First-principles data

Formula, Symmetry, Theory, Atomic volume [Å³ per atom]
Hf-Ta-W-Ga compound HfTa4WGa4, P4/m, r²SCAN+rVV10, 16.4
V-Ag-Al compound VAgAl, P4/nmm, r2SCAN meta-GGA, 15.1